Calculated properties

- a-ZnO-SiO2-WO3 (25 mol% SiO2 and 9 mol% WO3, balance ZnO): r2SCAN with HSE06's shift (remark: a learned potential made the glass) refractive index at a wavelength of 633 nm 1.795
- a-In0.41Sn0.35Ga0.24O1.675: r2SCAN with HSE06's shift (remark: a learned potential made the glass) refractive index at a wavelength of 633 nm 2.065